Simulation summary

| compound | symmetry | method | result |
|---|---|---|---|
| cesium rubidium copper fluoride (Cs₃RbCu₂F₉) | P3̄m1 | r²SCAN | unit cell volume (15 atoms) 259.3 Å³ |
| indium monoxide | I4/mmm | PBEsol+D3 | unit cell volume 142.6 Å³; number of atoms in the cell 8 |
| vanadium disulfide | P6₃mc | rVV10 | unit cell volume 107.1 Å³; number of formula units Z 2 |
| Ag-Au compound Ag₇Au₂ | I4/mmm | GGA-PBEsol | unit cell volume (18 atoms) 300.2 Å³ |
| rubidium magnesium rhodium hydride (RbMgRhH₆) | F4̄3m | GGA-PBEsol | unit cell volume 404.1 Å³; number of formula units Z 4 |
| PtAu5Ag4 | P4/mmm | r²SCAN | unit cell volume (Z = 1) 171.4 Å³; volume per atom 17.14 Å³ |
| δ-AuSn | - | GGA-PBE | unit cell volume 95.57 Å³; number of atoms in the cell 4 |
| strontium iron oxide (Sr₂Fe₂O₅) | Pmc2₁ | r²SCAN | unit cell volume 243.5 Å³; number of formula units Z 2 |